We ran PBEsol+DMFT on a (11-20)-oriented slab of V2IrC (about 7 Å thick (on the ordered crystal's own axes)) and found that its electronic specific heat coefficient is 10.372 mJ/(mol K²). We ran PBEsol+DMFT on Co2PtCu4 (Imm2, no. 44) and found that its electronic specific heat coefficient is 107.38 mJ/(mol K²). We ran PBEsol+DMFT on NbW3 (Immm, no. 71) (at 8 GPa) and found that its electronic specific heat coefficient is 3.424 mJ/(mol K²). We ran PBEsol+DMFT on TaNbFe4Pt2 (P4/mmm, no. 123) (2 + 2 superlattice) and found that its electronic specific heat coefficient is 60.152 mJ/(mol K²). When PtTi (P213, no. 198) is calculated with PBEsol+DMFT, the electronic specific heat coefficient is 8.690 mJ/(mol K²). We ran PBEsol+DMFT on MnAlSi (P4/nmm, no. 129) and found that its electronic specific heat coefficient is 39.60 mJ/(mol K²). We ran PBEsol+DMFT on HfTiAg (P4/nmm) and found that its electronic specific heat coefficient is 5.283 mJ/(mol K²). When VO2 (Pnnm, no. 58) (on the lattice of MnO2) is calculated with PBEsol+DMFT, the electronic specific heat coefficient is 19.752 mJ/(mol K²). We ran PBEsol+DMFT on VSTe (P3m1, no. 156) (on the lattice of SnSTe) and found that its electronic specific heat coefficient is 52.47 mJ/(mol K²). We ran PBEsol+DMFT on Sc2PdSb3 (P-4m2, no. 115) (-0.75% biaxial strain in the (001) plane) and found that its electronic specific heat coefficient is 7.602 mJ/(mol K²). When SrMn2N3 (Cmcm, no. 63) (on the lattice of BaMn2N3) is calculated with PBEsol+DMFT, the electronic specific heat coefficient is 13.050 mJ/(mol K²). We ran PBEsol+DMFT on W3RuS4 (P-1, no. 2) and found that its electronic specific heat coefficient is 10.120 mJ/(mol K²). We ran PBEsol+DMFT on Hf3RuCo2 (P-3m1, no. 164) and found that its electronic specific heat coefficient is 26.778 mJ/(mol K²). When D022 TiAl3 (I4/mmm) is calculated with PBEsol+DMFT, the electronic specific heat coefficient is 4.452 mJ/(mol K²). We ran PBEsol+DMFT on RbFeIrAs2 (I-4m2) and found that its electronic specific heat coefficient is 11.315 mJ/(mol K²). We ran PBEsol+DMFT on TaNi2 (I4/mmm, no. 139) and found that its electronic specific heat coefficient is 3.423 mJ/(mol K²). We ran PBEsol+DMFT on TaWVC3 (R3) and found that its electronic specific heat coefficient is 12.678 mJ/(mol K²). We ran PBEsol+DMFT on V2S5 (P21/m, no. 11) and found that its electronic specific heat coefficient is 1.351 mJ/(mol K²). We ran PBEsol+DMFT on Nb2Sn (I4/mmm, no. 139) and found that its electronic specific heat coefficient is 3.864 mJ/(mol K²). When a (110) slab of RuIr2Co (P4/mmm, no. 123) (3.8 Å film) is calculated with PBEsol+DMFT, the electronic specific heat coefficient is 30.572 mJ/(mol K²). We ran PBEsol+DMFT on HfZrCo2Pd2Zn2 (P-4m2, no. 115) and found that its electronic specific heat coefficient is 14.896 mJ/(mol K²). We ran PBEsol+DMFT on a (100) slab of SrRhNiSb2 (P4/nmm, no. 129) (4.5 Å film) and found that its electronic specific heat coefficient is 13.430 mJ/(mol K²). When Ni12In2AlGa (I4/mmm, no. 139) is calculated with PBEsol+DMFT, the electronic specific heat coefficient is 92.58 mJ/(mol K²). When CrMoPt2Ni12 (Cmmm) (+4.5% shear strain between [001] and [010]) is calculated with PBEsol+DMFT, the electronic specific heat coefficient is 100.21 mJ/(mol K²).